{"compound": "CaLaAuTe₃", "space_group": "Cmcm, orthorhombic", "method": "r²SCAN + SOC", "spin splitting of the valence band [meV]": 0.00, "α (VB spin splitting) [eV Å]": 0.00, "conduction band spin-splitting energy [meV]": 0.00, "CB spin-splitting coefficient α [eV Å]": 0.00}
{"compound": "Pd4PtSn", "space_group": "Cmmm", "method": "r²SCAN", "N(EF) with SOC [per eV per atom]": 0.59}
{"compound": "CuNiSi₄", "space_group": "R3̄m, rhombohedral", "method": "r²SCAN", "density of states within about 0.2 eV of the Fermi energy [states/eV per atom]": 0.282}
{"compound": "Na2BaMn(PO4)2", "space_group": "P-3m1", "method": "r²SCAN+U", "abs(CQ) for Ba [MHz]": 75.0, "position of the highest-frequency peak in the barium NQR spectrum [MHz]": 37.5, "principal component of the electric field gradient at the manganese site [×10²¹ V/m²]": -0.50, "asymmetry parameter of the electric field gradient at Mn": 0.00, "abs(CQ) for Mn [MHz]": 3.95, "position of the highest-frequency peak in the manganese NQR spectrum [MHz]": 1.19}
{"compound": "Mg₉Nb₇O₂₄", "space_group": "R3, rhombohedral", "system": "double counting: fixed, bands: r2scan, kelvin: 600", "method": "r²SCAN+DMFT at 600 K with a fixed double counting, paramagnetic", "energy gap from paramagnetic DMFT [eV]": 0.0, "maximum persistent local magnetic moment along one axis in the paramagnetic state (DMFT) [μB]": 0.56, "largest equal-time local moment along one axis in DMFT [μB]": 1.50}
{"compound": "Mo₂Al₃Si", "space_group": "C2, monoclinic", "method": "r²SCAN", "magnetization M [Bohr magnetons per atom]": 0.00}
{"compound": "AgPd₅Se₈", "space_group": "F4̄3m, cubic", "method": "r²SCAN", "Ag 4d projected DOS at the Fermi level (states/eV per Ag atom)": 0.089, "Pd 4d projected DOS at the Fermi level (states/eV per Pd atom)": 0.43, "Se 4p projected DOS at the Fermi level (states/eV per Se atom)": 0.42}
{"compound": "Rb₂Mg₃GeP₄", "space_group": "C222, orthorhombic", "method": "HSE", "calculated minimum vertical gap between the valence and conduction bands [eV]": 2.02, "calculated Eg (with SOC) [eV]": 1.64}
{"compound": "V₃Mn₃C", "space_group": "Fd3̄m, cubic", "system": "double counting: fixed, bands: r2scan, kelvin: 600", "method": "r²SCAN+DMFT at 600 K with a fixed double counting, paramagnetic", "energy gap from paramagnetic DMFT [eV]": 0.0, "maximum persistent local magnetic moment along one axis in the paramagnetic state (DMFT) [μB]": 0.75, "largest equal-time local moment along one axis in DMFT [μB]": 2.18}
{"compound": "Ba₂(BO₃)Br", "space_group": "P3̄m1, trigonal", "system": "N atom occupying an O lattice site (N_O)", "method": "r²SCAN with HSE06 band edges", "charge-state transition level (+1/0) referenced to the VBM [eV]": 0.88, "charge-state transition level (+1/0) under the CBM [eV]": 4.01, "charge-state transition level (0/−1) referenced to the VBM [eV]": 2.71, "charge-state transition level (0/−1) under the CBM [eV]": 2.17}
{"compound": "Y₄InTe₃", "space_group": "Cmmm, orthorhombic", "method": "r²SCAN+rVV10", "remark": "metallic, and in good metals electrons carry most of the heat", "B/G": 1.86, "longitudinal acoustic velocity [km s⁻¹]": 4.13, "shear wave velocity [km s⁻¹]": 2.31, "Debye-averaged speed of sound [km s⁻¹]": 2.57, "Debye temperature (ΘD) [K]": 248, "κ_min [W m-1 K-1]": 0.51}
{"compound": "Zr₄SiC₂", "space_group": "Cmcm, orthorhombic", "system": "(023) surface plane", "method": "r²SCAN+rVV10", "workfunction [eV]": 3.62}
{"compound": "Ce3AuS6", "space_group": "Cmc21", "method": "r²SCAN", "electron occupation of the 5d subshell per cerium atom": 2.0, "electron occupation of the 4f subshell per cerium atom": 1.1, "normalized first moment of the occupied Ce 4f projected density of states about the VBM [eV]": -1.03, "electron occupation of the 5d subshell per gold atom": 9.5, "normalized first moment of the occupied Au 5d projected density of states about the VBM [eV]": -3.47, "electron occupation of the 3p subshell per sulfur atom": 4.5}
{"compound": "CoOs₂F₁₂", "space_group": "P1̄, triclinic", "method": "r²SCAN+U+rVV10", "heat of formation [eV per atom]": -2.06}
{"compound": "Au₂CuIn", "space_group": "P4/mmm, tetragonal", "method": "GGA-PBEsol", "remark": "without LO-TO splitting", "highest phonon wavenumber at q = 0 (without LO–TO splitting) [cm^-1]": 163}
{"compound": "FrGdCdTe₃", "space_group": "Cmcm, orthorhombic", "method": "r²SCAN+rVV10", "mean Bader basin volume V_Bader of Fr [Å3]": 44.1, "mean Bader basin volume V_Bader of Gd [Å3]": 18.9, "mean Bader basin volume V_Bader of Cd [Å3]": 22.4, "mean Bader basin volume V_Bader of Te [Å3]": 47.8}
{"compound": "YFeRuGe₂", "space_group": "I4̄m2, tetragonal", "method": "r²SCAN", "principal component of the electric field gradient at the yttrium site [×10²¹ V/m²]": -3.82, "asymmetry parameter of the electric field gradient at Y": 0.04, "principal component of the electric field gradient at the iron site [×10²¹ V/m²]": -1.20, "asymmetry parameter of the electric field gradient at Fe": 0.71, "principal component of the electric field gradient at the ruthenium site [×10²¹ V/m²]": 0.38, "asymmetry parameter of the electric field gradient at Ru": 0.43}
{"compound": "β-hafnium oxide phosphate", "method": "r²SCAN", "Hf root mean square displacement (1D RMSD) at 298 K [angstrom]": 0.056, "P root mean square displacement (1D RMSD) at 298 K [angstrom]": 0.058, "O root mean square displacement (1D RMSD) at 298 K [angstrom]": 0.091}
{"compound": "La₃Pt₄Al₇", "space_group": "C2/m, monoclinic", "method": "r²SCAN", "unscreened intraband plasma energy [eV]": 3.00, "minimum unscreened ħω_p over polarizations [eV]": 2.32, "position of the lowest plasmon resonance [eV]": 14.55, "plasmonic quality factor −ε1/ε2 at 633 nm": 0.39, "solar energy absorption of an opaque layer [%]": 38, "visible light transmittance of a 10 nm film [%]": 26}
{"compound": "CuRh₅Se₈", "space_group": "F4̄3m, cubic", "method": "r²SCAN", "average Cu Bader charge [e]": 0.45, "average Rh Bader charge [e]": 0.30, "average Se Bader charge [e]": -0.24}
{"compound": "CuAuCdGeS3Te", "space_group": "P1", "system": "at 4 GPa", "method": "r²SCAN+D3(BJ)", "calculated Eg^dir [eV]": 0.799}
{"compound": "La5O4(TeO3)2Br3", "space_group": "C2/m", "method": "r²SCAN", "V/N [Å3/atom]": 19.8}
{"compound": "Sc4MgB4ON2", "space_group": "R-3m", "method": "r²SCAN", "B0 [GPa]": 186}
{"compound": "MgCo₃(P₂O₇)₂", "space_group": "P2₁/c, monoclinic", "method": "r²SCAN+U", "average Mg Bader charge [e]": 1.81, "average Co Bader charge [e]": 1.48, "average P Bader charge [e]": 3.88, "average O Bader charge [e]": -1.56}